GGA-PBEsol predicts that a thin (110)-oriented layer of LaCu2SnSb (thickness ≈ 9 Å, indexed as {100} in the underlying tetragonal cell, Ag substituted for the outermost Cu) has a work function of 3.94 eV. GGA-PBEsol predicts that a neutral S vacancy (next to 2 Mo and 1 V) in a sheet of MoVS4 (36-atom cell) has a work function of 5.76 eV. r²SCAN predicts that the (111) face of Fe3Ge (#221) (Fe3Ge termination above Fe3Ge) has a work function of 4.65 eV. r²SCAN predicts that the (001) surface of Ca2Zn3Ga4Ge (P-4m2) (ending in Zn over 2 Ga) has a work function of 3.59 eV. BEEF-vdW gives the (110) face of TiW (#67) (3.9 Å thick) a work function of 4.11 eV. r²SCAN gives the (21-30) face of PdGaO2 (#194) a work function of 4.76 eV. r²SCAN+SOC gives the (110) face of Ti2Mo2Rh (#139) (4.4 Å thick) a work function of 4.30 eV. r²SCAN gives the (110) surface of Ca5Pt4Au (P4/mmm) (ending in Ca5Pt4Au over Ca5Pt4Au) a work function of 3.11 eV. r²SCAN predicts that the (311) surface of half-Heusler YAuSn (F-43m) (ending in half a plane of Au over Y) has a work function of 3.07 eV. r²SCAN predicts that the (010) face of Sc6As5Te (#12) (2 As termination above 2 Sc) has a work function of 4.03 eV. GGA-PBEsol gives the (30-1) face of Y4ZrRh2N (#15) a work function of 3.18 eV. r²SCAN predicts that the (010) face of ZrSn2 (#63) has a work function of 4.04 eV. r²SCAN predicts that the (101) face of D022 Mn3Ge (half a layer of Mn termination above Mn and Ge) has a work function of 4.11 eV. r²SCAN+rVV10 gives the (0001) surface of In3Se4 (R-3m) (ending in Se over In) a work function of 5.17 eV. r²SCAN gives the (112) surface of TmCo2B2C (I4/mmm) (ending in B over TmCo2C) a work function of 4.08 eV. GGA-PBEsol gives the (110) face of CuSnSb2 (#122) (10.9 Å thick) a work function of 4.59 eV. r²SCAN predicts that the (101) surface of CaPd2P2 (I4/mmm) (ending in Pd over P) has a work function of 4.85 eV. PBEsol+D3(BJ) predicts that the (110) face of AuSn (#123) (19.5 Å thick) has a work function of 4.38 eV. r²SCAN predicts that the (101) surface of Ca2Pt4P3 (I-4m2) (ending in Ca over Pt, Ca and P) has a work function of 3.24 eV. r²SCAN+rVV10 gives the (301) surface of CrAu4 (I4/m) a work function of 4.76 eV. r²SCAN gives the (02-21) face of MgNi3H6 (#166) (nonmagnetic calculation) a work function of 4.50 eV. HSE gives a neutral As antisite on the S site (next to 2 As and 1 In) in a sheet of InAsS3 (20-atom simulation cell) (remark: doubtful) a work function of 6.01 eV. GGA-PBEsol gives the (10-11) face of BaMg2Ag2Ga2 (#166) (11.6 Å thick) a work function of 3.52 eV. r²SCAN predicts that the (130) surface of YRhAg (Cmcm) has a work function of 3.82 eV.